DFT results

r2SCAN run on Y₆NiZn₅ (#65) finished: distance to the convex hull = 12 meV per atom, energy of cohesion = 3.43 eV per atom, Fermi-level density of states = 0.72 per eV per atom, bare electronic specific heat coefficient γ = 20.3 mJ/(mol K²), theoretical density = 5.78 g/cc
r2SCAN run on Ba₃Zn₂Ga₃ (#63) finished: distance to the convex hull = 50 meV per atom, energy of cohesion = 2.58 eV per atom, Fermi-level density of states = 0.56 per eV per atom, bare electronic specific heat coefficient γ = 10.56 mJ/(mol K²), theoretical density = 5.45 g/cc
r2SCAN run on Y₂Rh₅Zn₂In (#127) finished: distance to the convex hull = 34 meV per atom, energy of cohesion = 4.74 eV per atom, Fermi-level density of states = 0.56 per eV per atom, bare electronic specific heat coefficient γ = 13.2 mJ/(mol K²), theoretical density = 9.25 g/cc
r2SCAN run on Zr4RhAl (I422) finished: distance to the convex hull = 36 meV per atom, energy of cohesion = 5.76 eV per atom, Fermi-level density of states = 0.80 per eV per atom, bare electronic specific heat coefficient γ = 11.34 mJ/(mol K²), theoretical density = 6.78 g/cc